DFT results

PtRhGe2 (Pmn2_1, orthorhombic) | PET-OMat-S (machine-learned potential) | unit-cell volume (8 atoms) 129.2 Å³